Computed values

Sr2CaTi3O9 [Pm], V_Ti defect, 2c site (0.5, 0.25, 0.01), most favorable growth conditions for this defect
functional: r²SCAN with HSE06 band edges
remark: further charges may be stable
defect formation enthalpy with the Fermi energy at midgap: 3.42 eV